Q: What does DFT-r2SCAN give for Ac6SbO12 (R-3)?
A: The cell volume V (hexagonal axes) is 1012 Å³, the number of atoms in the cell is 57 and the volume per atom is 17.76 Å³.

Task: estimate the DFT-r2SCAN result for La₂Fe₇ (R3̄m).
Answer: cell volume V (hexagonal axes, 54 atoms) 890.5 Å³ and volume per atom 16.49 Å³